Computed values

| Compound | Symmetry | Case | Functional | Result |
|---|---|---|---|---|
| Fe$_2$(PO$_4$)$_3$ | R$\bar{3}$c | - | r²SCAN+U | Pugh ratio (K/G) 2.60; speed of sound (longitudinal) 6.97 km/s; transverse speed of sound 3.52 km/s; mean sound velocity v$_m$ 3.94 km/s; Debye temperature θ$_D$ 482 K; minimum lattice contribution to the thermal conductivity 1.3 W/(m·K) |
| Ti2Ru4NiAl3 | P4mm | - | PET-OMat-S (machine-learned potential) | elastic constant C$_{44}$ 85.34 GPa; Poisson's ratio (Hill) 0.279; v$_L$ (polycrystal) 6.435 km/s; v$_t$ (polycrystal) 3.562 km/s; elastic Debye temperature θ$_D$ 492.7 K |
| RbIrF6 | R-3m | - | r²SCAN shifted to the HSE06 gap | calculated absorption onset relative to the band gap 0.52 eV; direct absorption onset at α = 10 μm⁻¹ 3.17 eV; absorption coefficient at 589 nm from direct transitions 0.076 per μm; ideal solar cell efficiency η (thickness L = 0.5 μm, direct absorption) 3.4 % |
| Sc2ZnGa9 | P4/mmm | - | DFT (r2SCAN) | small-sphere absorption in water over the 400–700 nm range 7.2 μm²/μm³; small-sphere absorption in water over the 700–1350 nm range 2.0 μm²/μm³ |
| KNa2TlBrCl3 | Pm | -3% biaxial strain in the (001) plane | DFT (PBEsol) | minimum optical phonon frequency ω$_{min}$ at the Γ point (imaginary modes negative) 44.89 cm-1 |
| HfScMn4Al8 | P4/mmm | - | DFT (PBEsol) | v$_t$ (polycrystal) 3.869 km/s; elastic Debye temperature θ$_D$ 520.9 K |
| MoZn$_3$ | Pm$\bar{3}$m | - | hybrid DFT (HSE06) | electronic density of states near the Fermi level (within about 0.4 eV) 0.173 states/eV per atom |
| Sc$_2$ZrGa$_3$ | Cmmm | - | DFT (r2SCAN) | density of states at the Fermi energy 0.61 per eV per atom |
| ordered AlAs$_{0.25}$Sb$_{0.75}$ | P3m1 | - | PET-OMat-S (machine-learned potential) | minimum optical phonon frequency ω$_{min}$ at the Γ point (imaginary modes negative) 42.18 cm-1 |
| Rh2O3(II)-type Al$_2$O$_3$ | - | Ga-for-Al substitution ($\mathrm{Ga_{Al}}$) | r²SCAN with HSE06 band edges | (0/2-) thermodynamic transition level above the valence band edge 7.23 eV |
| Fr$_3$ZnH$_5$ | I4/mcm | - | DFT (r2SCAN) | V$_{zz}$ at the Zn nucleus -0.54 ×10²¹ V/m²; (V$_{xx}$ − V$_{yy}$)/V$_{zz}$ at the Zn site 0.00; absolute value of the nuclear quadrupole coupling constant of zinc 1.59 MHz; highest-frequency Zn NQR line 0.478 MHz |
| Zr$_3$Ir | I$\bar{4}$2m | - | DFT (r2SCAN) | interband part of Im ε(ω) at a photon energy of 3 eV 13; interband part of Im ε(ω) at a photon energy of 5 eV 11 |
| Cr$_3$NiRh$_4$ | I4/mmm | - | DFT (r2SCAN) | density of states at the Fermi energy 1.09 per eV per atom |
| GeS$_2$ | I$\bar{4}$2d | uniaxial strain ε = +3% along [001] | hybrid DFT (HSE06) | calculated direct gap E$_g$,dir 3.837 eV; E$_{strained}$ − E$_{unstrained}$ 1.342 meV/atom; applied uniaxial stress (σ > 0 for tension) 0.603 GPa |
| CoMnO$_2$(BO$_3$) | P2$_1$/c | - | DFT (r2SCAN) | magnetic moment per atom 0.00 μB per atom |
| CsRb2BiF6 | R3 | -1% biaxial strain in the (0001) plane | r²SCAN+SOC | E$_{strained}$ − E$_{unstrained}$ 0.713 meV/atom; average in-plane stress (tensile positive) -0.462 GPa |